Compound & Symmetry & Method & Remark & Result \\
\hline
Cd2Zn4STe2Se3 & Cm & HSE06 hybrid DFT & - & unit-cell volume 632.0 Å³; number of atoms in the cell 24; volume per atom 26.33 Å³ \\
La2Rh4FeBi3 & P-4m2 & HSE03 & not the ground state & unit cell volume 220.3 Å³; number of atoms in the cell 10; volume per atom 22.03 Å³ \\
CsAuTe & Pnma, orthorhombic & r2SCAN meta-GGA & - & volume of the unit cell 500.6 Å³; number of formula units Z 4 \\
GdLa2O4Cl & P4/mmm, tetragonal & DFT (PBEsol) & - & volume of the unit cell 143.9 Å³; number of formula units Z 1 \\
Ni & - & DFT (PBEsol) & - & cell volume V (4 atoms) 41.54 Å³ \\
SnGaCl5 & Immm & SevenNet-l3i5 (machine-learned potential) & - & volume of the conventional unit cell (Z = 2) 411.2 Å³ \\
FeVO3 & R32, rhombohedral & HSE06 hybrid DFT & - & unit cell volume (hexagonal axes) 302.4 Å³; number of formula units Z 6; volume per atom 10.08 Å³ \\
Ba2SrCaSe4 & Cmmm & HSE06 hybrid DFT & - & unit-cell volume 525.6 Å³; number of atoms in the cell 16 \\
Pt5AuP & P4/mmm & PET-OMat-S (machine-learned potential) & - & cell volume V (Z = 1) 111.2 Å³ \\
InGaAl2P4 & Cm, monoclinic & PET-MAD-S 1.6 (machine-learned potential) & - & conventional cell volume 346.5 Å³; number of atoms in the cell 16 \\
ZrSiC2 & P63mc & MACE-MPA-0 (machine-learned potential) & - & unit cell volume 106.6 Å³; number of atoms in the cell 8 \\
WSe3 & P6/mmm & PET-OMAD-S (machine-learned potential) & - & conventional cell volume 377.4 Å³; number of formula units Z 3 \\
BiSI & P3m1, trigonal & HSE06+D3(BJ) & - & unit cell volume (Z = 1) 92.41 Å³ \\
Ti5NbFe6 & Immm & r2SCAN meta-GGA & - & unit cell volume 329.3 Å³; number of formula units Z 2; volume per atom 13.72 Å³ \\
Pb2MgCrO6 & I4/m, tetragonal & DFT (PBEsol) & - & unit cell volume 231.0 Å³; number of atoms in the cell 20 \\
LiSbS2 & Pnma, orthorhombic & r2SCAN meta-GGA & - & cell volume (Z = 4) 358.7 Å³ \\
La & P6/mmm, hexagonal & DFT (PBE) & - & unit-cell volume 111.1 Å³; number of atoms in the cell 3 \\
MgCdZn2S4 & P3m1, trigonal & DFT (PBEsol) & - & conventional cell volume 341.6 Å³; number of formula units Z 2; volume per atom 21.35 Å³ \\
TiCo2Ni & I-4m2, tetragonal & DFT (PBEsol) & - & volume of the unit cell (Z = 2) 90.21 Å³ \\
KSnSb & P63mc & PET-OMAD-S (machine-learned potential) & - & volume of the conventional unit cell 213.4 Å³; number of formula units Z 2 \\
SrCa2 & I4/mmm, tetragonal & r2SCAN meta-GGA & - & unit-cell volume 284.5 Å³; number of formula units Z 2 \\
zincblende SiGe & - & GFN1-xTB (tight binding) & - & unit-cell volume (8 atoms) 185.2 Å³ \\
TiAlO3 & R-3, rhombohedral & DFT (PBEsol) & - & conventional cell volume (hexagonal axes) 284.8 Å³; number of formula units Z 6; volume per atom 9.493 Å³ \\
BeCdHg2Te4 & I-4 & r2SCAN meta-GGA & - & unit cell volume 505.9 Å³; number of atoms in the cell 16; volume per atom 31.62 Å³ \\
ZrSi5N8 & Pm, monoclinic & PET-OMAD-S (machine-learned potential) & - & volume of the unit cell 160.9 Å³; number of atoms in the cell 14 \\
LaTaO4 & I4_1/a, tetragonal & r2SCAN meta-GGA & - & unit cell volume 339.2 Å³; number of formula units Z 4; volume per atom 14.13 Å³ \\
Sn4Se3S & Pm-3m & DFT (PBE) & - & unit cell volume 216.6 Å³; number of atoms in the cell 8 \\
Cs2CaGeBr6 & Fm-3m & r2SCAN meta-GGA & - & unit cell volume 1439 Å³; number of atoms in the cell 40; volume per atom 35.98 Å³ \\
PdAu2In & F-43m & r2SCAN meta-GGA & - & cell volume V 280.4 Å³; number of atoms in the cell 16 \\
Cu2AsCl & P3m1 & PBE+D3(BJ) & - & unit cell volume (Z = 1) 72.79 Å³; volume per atom 18.20 Å³ \\
rock-salt YP & Fm-3m & MACE-MPA-0 (machine-learned potential) & - & unit cell volume (8 atoms) 182.2 Å³; volume per atom 22.78 Å³ \\
TaPtS4 & P2/m, monoclinic & PBE+D3(BJ) & - & unit-cell volume (6 atoms) 114.6 Å³ \\